Simulation summary

orthorhombic Sr2MgZn2 (No. 71) by r2SCAN meta-GGA -> elastic tensor component C11 50.2 GPa, elastic tensor component C12 21.3 GPa, elastic tensor component C13 26.6 GPa, elastic tensor component C22 45.1 GPa, elastic tensor component C23 20.6 GPa, elastic tensor component C33 40.5 GPa
CrTiSe4 (P2/m) by r2SCAN+rVV10 -> elastic tensor component C44 13.9 GPa, elastic tensor component C55 14.6 GPa, elastic tensor component C66 35.5 GPa, elastic tensor component C15 -6.6 GPa, elastic tensor component C25 5.7 GPa, elastic tensor component C35 0.7 GPa
tetragonal Ag4AlSn (No. 123) by r2SCAN meta-GGA -> elastic tensor component C11 106 GPa, elastic tensor component C12 78.4 GPa, elastic tensor component C13 84.2 GPa, elastic tensor component C33 95.9 GPa, elastic tensor component C44 16.9 GPa, elastic tensor component C66 38.2 GPa
monoclinic Cu8Zn3 (No. 12) by r2SCAN meta-GGA -> elastic tensor component C46 0.2 GPa
Y4Ru3Zn (P4/mmm) by r2SCAN meta-GGA -> elastic tensor component C11 169 GPa, elastic tensor component C12 80.1 GPa, elastic tensor component C13 67.7 GPa, elastic tensor component C33 172 GPa, elastic tensor component C44 42.3 GPa, elastic tensor component C66 59.5 GPa
monoclinic CrXeF6 (No. 14) by r2SCAN+U+rVV10 -> elastic tensor component C44 2.8 GPa, elastic tensor component C55 7.8 GPa, elastic tensor component C66 10.4 GPa, elastic tensor component C15 -0.4 GPa, elastic tensor component C25 1.5 GPa, elastic tensor component C35 1.2 GPa
hexagonal TiNbSi (No. 189) by r2SCAN meta-GGA -> elastic tensor component C11 307 GPa, elastic tensor component C12 112 GPa, elastic tensor component C13 125 GPa, elastic tensor component C33 264 GPa, elastic tensor component C44 111 GPa
cubic Cs2ReCl6 (cesium hexachlororhenate) (No. 225) by r2SCAN+rVV10 -> elastic tensor component C11 24.6 GPa, elastic tensor component C12 11.6 GPa, elastic tensor component C44 11.0 GPa
PbTaS2 (P63/mmc) by r2SCAN meta-GGA -> elastic tensor component C11 168 GPa, elastic tensor component C12 54.5 GPa, elastic tensor component C13 20.0 GPa, elastic tensor component C33 176 GPa, elastic tensor component C44 6.8 GPa
CuSiF6·4H2O (P21/c) by r2SCAN+rVV10 -> elastic tensor component C44 6.6 GPa, elastic tensor component C55 25.4 GPa, elastic tensor component C66 11.1 GPa, elastic tensor component C15 -7.0 GPa, elastic tensor component C25 0.0 GPa, elastic tensor component C35 13.4 GPa
orthorhombic BaTeF6 (No. 43) by r2SCAN meta-GGA -> elastic tensor component C11 68.0 GPa, elastic tensor component C12 16.8 GPa, elastic tensor component C13 26.2 GPa, elastic tensor component C22 78.9 GPa, elastic tensor component C23 19.6 GPa, elastic tensor component C33 44.7 GPa
InNbO4 (P2/c) by r2SCAN meta-GGA -> elastic tensor component C44 69.9 GPa, elastic tensor component C55 92.9 GPa, elastic tensor component C66 59.7 GPa, elastic tensor component C15 0.8 GPa, elastic tensor component C25 -9.6 GPa, elastic tensor component C35 19.3 GPa
orthorhombic SrIrGa4 (No. 51) by r2SCAN meta-GGA -> elastic tensor component C44 56.8 GPa, elastic tensor component C55 24.6 GPa, elastic tensor component C66 62.5 GPa
monoclinic FeNiP6 (No. 12) by r2SCAN meta-GGA -> elastic tensor component C11 299 GPa, elastic tensor component C12 65.5 GPa, elastic tensor component C13 77.1 GPa, elastic tensor component C22 320 GPa, elastic tensor component C23 64.9 GPa, elastic tensor component C33 318 GPa
rhombohedral CaSn(CO3)2 (No. 148) by r2SCAN meta-GGA -> elastic tensor component C15 -2.7 GPa
La6ScSe8 (Fm-3m) by r2SCAN+rVV10 -> elastic tensor component C11 161 GPa, elastic tensor component C12 20.3 GPa, elastic tensor component C44 19.7 GPa